Within r2SCAN+rVV10, amorphous germanium-tellurium-selenium (48 at.% Ge, 12 at.% Te and 40 at.% Se) (remark: a learned potential made the glass) is found to have a harmonic heat capacity (100 K) of 0.220 J/(g K), a harmonic heat capacity (150 K) of 0.259 J/(g K), a harmonic heat capacity (200 K) of 0.277 J/(g K), a harmonic heat capacity (250 K) of 0.286 J/(g K), a harmonic heat capacity (300 K) of 0.292 J/(g K) and a harmonic heat capacity (400 K) of 0.297 J/(g K). A vacancy on the iridium sublattice (VIr) in IrSiS (space group P2_1/c) was studied in r2SCAN with HSE06 band edges, where its zero phonon line (electron capture at charge +1) equals 1.02 eV, its relaxation energy (electron capture at charge +1) equals 0.31 eV, its mean phonon energy (electron capture at charge +1) equals 35 meV, its lower bound on the Huang Rhys factor (electron capture at charge +1) equals 8.9, its classical barrier to nonradiative capture (electron capture at charge +1) equals 0.40 eV and its emission peak if radiative (electron capture at charge +1) equals 0.71 eV. Within r2SCAN+U+rVV10, the cesium yttrium iron chloride CsYFeCl6 (space group C2) is found to have a formation energy of -2.1 eV/atom. A substitutional niobium impurity at the hafnium site (NbHf) in hafnium zirconium sulfide Hf3ZrS8 (space group R-3m) was studied in r2SCAN+rVV10 with HSE06 band edges, where its transition level above valence band (+1/0) equals 1.07 eV and its transition level below conduction band (+1/0) equals 0.63 eV. YInSeS (space group R3m) was studied in r2SCAN+rVV10, where its highest phonon frequency equals 291 cm-1, its highest longitudinal phonon frequency at gamma equals 291 cm-1, its mean phonon frequency equals 132 cm-1, its Debye temperature of the mean phonon frequency equals 254 K, its widest phonon gap equals 29 cm-1 and its zero point energy equals 24.6 meV/atom. Mg3MnCo2 intermetallic (space group Fd-3m) was studied in r2SCAN, where its states at the Fermi level equals 0.64 per eV per atom. Within r2SCAN+rVV10, tetragonal CaMoO4(001) covered by tetragonal ZrO2(001) is found to have a work of separation of 2.04 J/m², a shortest distance across of 2.36 Å and an interface dipole of 0.353 eV. the barium ruthenium cadmium hydride BaRuCdH6 (space group Cm) was studied in r2SCAN, where its calculated smallest direct gap equals 1.582 eV. Within r2SCAN, CaYPtCu (space group Amm2) is found to have a bulk modulus of 69 GPa. Within r2SCAN, cobalt-tantalum-phosphorus amorphous alloy (61 at.% Co, 18 at.% Ta and 21 at.% P) (remark: a learned potential made the glass) is found to have a density of 10.4 g/cm³. cubic SrTiO3(100) covered by tetragonal Sn(100) was studied in r2SCAN+rVV10, where its shortest distance across equals 2.23 Å and its interface dipole equals 2.40 eV. Within r2SCAN, the yttrium molybdenum nitride YMoN3 (space group Pmc2_1) is found to have a highest phonon frequency of 974 cm-1, a highest longitudinal phonon frequency at gamma of 974 cm-1, a mean phonon frequency of 387 cm-1, a Debye temperature of the mean phonon frequency of 742 K, a widest phonon gap of 58 cm-1 and a zero point energy of 71.9 meV/atom.